SnSeTe (C2/m); rev-vdW-DF2 (remark: doubtful: it includes the strain energy of another functional's geometry); formation enthalpy: -0.20 eV/atom